Simulation summary

GaPt2Ti2Sb in I-42d / r2SCAN+SOC (remark: The undoped crystal's own electrons and holes change the coefficient by 10 μV/K or more up to 10¹⁸ per cm³ at 600 K and up to 10¹⁹ at 900 K, and the second set's often at heavier doping and lower temperature too. Those values hang on the gap, and on giving electrons and holes the same relaxation time. HSE06 gives these bands a gap of 1.34 eV) / thermopower S (undoped, T = 600 K): -179 μV/K / thermopower S (undoped, T = 900 K): -81 μV/K
ZnBaSi in P6_3/mmc / HSE06+SOC / thermopower S (undoped, T = 300 K): 1 μV/K
Cd3MgTe4 in Amm2 / HSE06+SOC / intrinsic Seebeck coefficient along the a axis at 900 K: -574 μV/K / Seebeck tensor component S_bb at 900 K without doping: -614 μV/K / Seebeck coefficient along c at zero doping and T = 900 K: -591 μV/K
β-K2Te2 in P63/mmc / HSE06+SOC / intrinsic Seebeck coefficient along the a axis at 600 K: -190 μV/K / intrinsic Seebeck coefficient along the a axis at 900 K: -198 μV/K
palladium diphosphide in C2/c / r2SCAN+SOC (remark: The undoped crystal's own electrons and holes change the coefficient by 10 μV/K or more up to 10¹⁸ per cm³ at 600 K and up to 10¹⁹ at 900 K, and the second set's often at heavier doping and lower temperature too. Those values, of which some even have their sign reversed, hang on the gap, and on giving electrons and holes the same relaxation time. r2SCAN usually makes a gap too narrow. HSE06 gives these bands a gap of 0.99 eV) / S (undoped, highest-σ direction, 300 K): -720 μV/K / S (undoped, highest-σ direction, 600 K): -269 μV/K / S (undoped, highest-σ direction, 900 K): -99 μV/K / undoped Seebeck coefficient along the second-best conducting direction at room temperature: -490 μV/K / undoped Seebeck coefficient along the second-best conducting direction at 600 K: -321 μV/K / undoped Seebeck coefficient along the second-best conducting direction at 900 K: -277 μV/K
InScSe2 in R-3m / HSE06+SOC / thermopower S (undoped, T = 900 K): 133 μV/K
ThGeTe in I4/mmm / r2SCAN+SOC (remark: The undoped crystal's own electrons and holes change the coefficient by 10 μV/K or more up to 10²⁰ per cm³ at 300 K, up to 10²¹ at 600 K and up to 10²¹ at 900 K, and the second set's often at heavier doping and lower temperature too. Those values, of which some even have their sign reversed, hang on the overlap, and on giving electrons and holes the same relaxation time. r2SCAN can close a real gap. HSE06 gives these bands no gap) / thermopower S (undoped, T = 600 K): -19 μV/K / thermopower S (undoped, T = 900 K): -12 μV/K
ZnSiSb2 in I-42d / r2SCAN+SOC (remark: The undoped crystal's own electrons and holes change the coefficient by 10 μV/K or more up to 10¹⁹ per cm³ at 900 K, and the second set's often at heavier doping and lower temperature too. Those values hang on the gap, and on giving electrons and holes the same relaxation time. r2SCAN usually makes a gap too narrow. HSE06 gives these bands a gap of 1.02 eV) / intrinsic Seebeck coefficient along the a axis at 600 K: -87 μV/K / intrinsic Seebeck coefficient along the a axis at 900 K: -77 μV/K / Seebeck coefficient along c at zero doping and T = 600 K: -112 μV/K / Seebeck coefficient along c at zero doping and T = 900 K: -94 μV/K
Ca3Cu2Zn2As4 in P-3m1 / HSE06+SOC / thermopower S (undoped, T = 300 K): 221 μV/K / thermopower S (undoped, T = 600 K): 127 μV/K / thermopower S (undoped, T = 900 K): 91 μV/K
Pd3NiZrHf2As4 in Pm / HSE06+SOC / Seebeck coeff. (intrinsic, 3rd most conductive direction, 300 K): -18 μV/K / Seebeck coeff. (intrinsic, 3rd most conductive direction, 600 K): -28 μV/K / Seebeck coeff. (intrinsic, 3rd most conductive direction, 900 K): -37 μV/K
LaB2C2 in P4/mbm / r2SCAN+SOC (remark: The undoped crystal's own electrons and holes change the coefficient by 10 μV/K or more up to 10²¹ per cm³ at 300 K, up to 10²¹ at 600 K and up to 10²¹ at 900 K, and the second set's often at heavier doping and lower temperature too. Those values, of which some even have their sign reversed, hang on the overlap, and on giving electrons and holes the same relaxation time. r2SCAN can close a real gap) / intrinsic Seebeck coefficient along the a axis at room temperature: -3 μV/K / intrinsic Seebeck coefficient along the a axis at 600 K: -7 μV/K / intrinsic Seebeck coefficient along the a axis at 900 K: -10 μV/K / Seebeck coefficient along c at zero doping and T = 300 K: -5 μV/K / Seebeck coefficient along c at zero doping and T = 600 K: -11 μV/K / Seebeck coefficient along c at zero doping and T = 900 K: -17 μV/K
gallium(III) telluride in Cc / HSE06+SOC / thermopower S (undoped, T = 600 K): -92 μV/K / thermopower S (undoped, T = 900 K): -127 μV/K
InBiSeS2 in P2_1/m / r2SCAN+SOC (remark: The undoped crystal's own electrons and holes change the coefficient by 10 μV/K or more up to 10¹⁸ per cm³ at 900 K, and the second set's often at heavier doping and lower temperature too. Those values hang on the gap, and on giving electrons and holes the same relaxation time. r2SCAN usually makes a gap too narrow. HSE06 gives these bands a gap of 1.35 eV) / thermopower S (undoped, T = 600 K): -388 μV/K / thermopower S (undoped, T = 900 K): -210 μV/K
Sb2OSeS in C2/m / HSE06+SOC / S (undoped, highest-σ direction, 900 K): -782 μV/K / undoped Seebeck coefficient along the second-best conducting direction at 900 K: 149 μV/K / Seebeck coeff. (intrinsic, 3rd most conductive direction, 900 K): 900 μV/K
AuBa2As in Fm-3m / HSE06+SOC / thermopower S (undoped, T = 600 K): -250 μV/K / thermopower S (undoped, T = 900 K): -163 μV/K
PdSi3P2 in P1 / HSE06+SOC / Seebeck coeff. (intrinsic, 3rd most conductive direction, 300 K): 243 μV/K / Seebeck coeff. (intrinsic, 3rd most conductive direction, 600 K): 158 μV/K
MgBaSi in P4/nmm / HSE06+SOC / thermopower S (undoped, T = 300 K): 14 μV/K / thermopower S (undoped, T = 600 K): 23 μV/K / thermopower S (undoped, T = 900 K): 28 μV/K
CuMg2Ca2P3 in P6_3/mmc / r2SCAN+SOC (remark: The undoped crystal's own electrons and holes change the coefficient by 10 μV/K or more up to 10¹⁹ per cm³ at 900 K, and the second set's often at heavier doping and lower temperature too. Those values hang on the gap, and on giving electrons and holes the same relaxation time. r2SCAN usually makes a gap too narrow. HSE06 gives these bands a gap of 1.15 eV) / intrinsic Seebeck coefficient along the a axis at 600 K: 38 μV/K / intrinsic Seebeck coefficient along the a axis at 900 K: 44 μV/K
Lu2Ta2O7 in Fd-3m / r2SCAN+SOC (remark: The undoped crystal's own electrons and holes change the coefficient by 10 μV/K or more up to 10²⁰ per cm³ at 300 K, up to 10²¹ at 600 K and up to 10²¹ at 900 K, and the second set's often at heavier doping and lower temperature too. Those values hang on the overlap, and on giving electrons and holes the same relaxation time. r2SCAN can close a real gap. HSE06 gives these bands no gap) / thermopower S (undoped, T = 300 K): 23 μV/K / thermopower S (undoped, T = 600 K): 10 μV/K / thermopower S (undoped, T = 900 K): 15 μV/K
Cu7BaK3S6 in C2/m / r2SCAN+SOC (remark: The undoped crystal's own electrons and holes change the coefficient by 10 μV/K or more up to 10¹⁸ per cm³ at 300 K, up to 10¹⁹ at 600 K and up to 10²⁰ at 900 K, and the second set's often at heavier doping and lower temperature too. Those values, of which some even have their sign reversed, hang on the gap, and on giving electrons and holes the same relaxation time. r2SCAN usually makes a gap too narrow. HSE06 gives these bands a gap of 1.12 eV) / Seebeck coeff. (intrinsic, 3rd most conductive direction, 300 K): -133 μV/K / Seebeck coeff. (intrinsic, 3rd most conductive direction, 600 K): -188 μV/K / Seebeck coeff. (intrinsic, 3rd most conductive direction, 900 K): -207 μV/K
NiN2Se2 in C2/m / r2SCAN+SOC (remark: The undoped crystal's own electrons and holes change the coefficient by 10 μV/K or more up to 10²⁰ per cm³ at 300 K, up to 10²⁰ at 600 K and up to 10²⁰ at 900 K, and the second set's often at heavier doping and lower temperature too. Those values, of which some even have their sign reversed, hang on the gap, and on giving electrons and holes the same relaxation time. r2SCAN usually makes a gap too narrow. HSE06 gives these bands a gap of 0.30 eV) / S (undoped, highest-σ direction, 300 K): -36 μV/K / S (undoped, highest-σ direction, 600 K): -68 μV/K / S (undoped, highest-σ direction, 900 K): -78 μV/K / undoped Seebeck coefficient along the second-best conducting direction at room temperature: -56 μV/K / undoped Seebeck coefficient along the second-best conducting direction at 600 K: -80 μV/K / undoped Seebeck coefficient along the second-best conducting direction at 900 K: -85 μV/K
AlLaTe2 in Pm / HSE06+SOC / Seebeck coeff. (intrinsic, 3rd most conductive direction, 300 K): 284 μV/K / Seebeck coeff. (intrinsic, 3rd most conductive direction, 600 K): 91 μV/K / Seebeck coeff. (intrinsic, 3rd most conductive direction, 900 K): 18 μV/K
Ta3S5 in P1 / r2SCAN+SOC (remark: The undoped crystal's own electrons and holes change the coefficient by 10 μV/K or more up to 10²⁰ per cm³ at 300 K, up to 10²⁰ at 600 K and up to 10²⁰ at 900 K, and the second set's often at heavier doping and lower temperature too. Those values hang on the overlap, and on giving electrons and holes the same relaxation time. r2SCAN can close a real gap. HSE06 gives these bands no gap) / Seebeck coeff. (intrinsic, 3rd most conductive direction, 300 K): 16 μV/K / Seebeck coeff. (intrinsic, 3rd most conductive direction, 600 K): 13 μV/K / Seebeck coeff. (intrinsic, 3rd most conductive direction, 900 K): 15 μV/K
InZn3CuS5 in P1 / r2SCAN+SOC (remark: The undoped crystal's own electrons and holes change the coefficient by 10 μV/K or more up to 10¹⁸ per cm³ at 900 K, and the second set's often at heavier doping and lower temperature too. Those values hang on the gap, and on giving electrons and holes the same relaxation time. r2SCAN usually makes a gap too narrow. HSE06 gives these bands a gap of 2.18 eV) / S (undoped, highest-σ direction, 900 K): -644 μV/K / undoped Seebeck coefficient along the second-best conducting direction at 900 K: -600 μV/K / Seebeck coeff. (intrinsic, 3rd most conductive direction, 900 K): -710 μV/K
LaInOSe2 in P4/nmm / HSE06+SOC / intrinsic Seebeck coefficient along the a axis at 900 K: -114 μV/K
calcium magnesium silicide in Pnma / r2SCAN+SOC (remark: The undoped crystal's own electrons and holes change the coefficient by 10 μV/K or more up to 10¹⁸ per cm³ at 300 K, up to 10¹⁹ at 600 K and up to 10²⁰ at 900 K, and the second set's often at heavier doping and lower temperature too. Those values, of which some even have their sign reversed, hang on the gap, and on giving electrons and holes the same relaxation time. r2SCAN usually makes a gap too narrow. HSE06 gives these bands a gap of 0.29 eV) / thermopower S (undoped, T = 600 K): -24 μV/K / thermopower S (undoped, T = 900 K): -28 μV/K
Ga2MgBa2P4 in C2/m / HSE06+SOC / S (undoped, highest-σ direction, 600 K): -882 μV/K / S (undoped, highest-σ direction, 900 K): -615 μV/K / undoped Seebeck coefficient along the second-best conducting direction at 600 K: 643 μV/K / undoped Seebeck coefficient along the second-best conducting direction at 900 K: 514 μV/K / Seebeck coeff. (intrinsic, 3rd most conductive direction, 600 K): -332 μV/K / Seebeck coeff. (intrinsic, 3rd most conductive direction, 900 K): -208 μV/K
MoZnN2 in P6_3mc / HSE06+SOC / thermopower S (undoped, T = 600 K): -130 μV/K / thermopower S (undoped, T = 900 K): -112 μV/K
CuCeCsS3 in Cmcm / r2SCAN+SOC (remark: The undoped crystal's own electrons and holes change the coefficient by 10 μV/K or more up to 10¹⁸ per cm³ at 600 K and up to 10¹⁹ at 900 K, and the second set's often at heavier doping and lower temperature too. Those values hang on the gap, and on giving electrons and holes the same relaxation time. r2SCAN usually makes a gap too narrow) / intrinsic Seebeck coefficient along the a axis at 600 K: 625 μV/K / intrinsic Seebeck coefficient along the a axis at 900 K: 447 μV/K / Seebeck tensor component S_bb at 600 K without doping: 634 μV/K / Seebeck tensor component S_bb at 900 K without doping: 422 μV/K
ThGa2 in I41/amd / r2SCAN+SOC (remark: The undoped crystal's own electrons and holes change the coefficient by 10 μV/K or more up to 10²⁰ per cm³ at 300 K, up to 10²⁰ at 600 K and up to 10²¹ at 900 K, and the second set's often at heavier doping and lower temperature too. Those values hang on the overlap, and on giving electrons and holes the same relaxation time. r2SCAN can close a real gap. HSE06 gives these bands no gap) / thermopower S (undoped, T = 300 K): -1 μV/K / thermopower S (undoped, T = 600 K): 6 μV/K / thermopower S (undoped, T = 900 K): 7 μV/K
Zn7MgO8 in P3m1 / r2SCAN+SOC / thermopower S (undoped, T = 900 K): -689 μV/K
Cu2SmLiP2 in P-3m1 / r2SCAN+SOC (remark: The undoped crystal's own electrons and holes change the coefficient by 10 μV/K or more up to 10²¹ per cm³ at 300 K, up to 10²¹ at 600 K and up to 10²¹ at 900 K, and the second set's often at heavier doping and lower temperature too. Those values, of which some even have their sign reversed, hang on the overlap, and on giving electrons and holes the same relaxation time. r2SCAN can close a real gap. In the DFT code and without spin-orbit coupling, HSE06 gives these bands no gap) / intrinsic Seebeck coefficient along the a axis at room temperature: 1 μV/K / intrinsic Seebeck coefficient along the a axis at 600 K: 5 μV/K / intrinsic Seebeck coefficient along the a axis at 900 K: 10 μV/K / Seebeck coefficient along c at zero doping and T = 300 K: -12 μV/K / Seebeck coefficient along c at zero doping and T = 600 K: -22 μV/K / Seebeck coefficient along c at zero doping and T = 900 K: -27 μV/K